Simulation summary

## HfGeSi2O8 in P3, #143, +1.6% biaxial strain in the (0001) plane, other dimensions held
HSE06@PBE results
theoretical band gap: 6.38 eV

## YAuSb in P6_3/mmc, #194
r2SCAN results
interband ε2 (3 eV): 15
interband ε2 (5 eV): 8.2

## Pt3Sn(111)/C(111) (diamond structure) interface
r²SCAN+rVV10 with HSE06 band edges results
electron barrier: 3.75 eV

## Ti4As3 in I-43d, #220, (100)-oriented surface
r2SCAN results
surface energy: 1.30 J/m2